Simulation summary

formula  space group  method  density of states within about 0.4 eV of the Fermi level [states/eV per atom]
IrNiGe2 (iridium nickel germanide)  No. 26  rev-vdW-DF2  0.329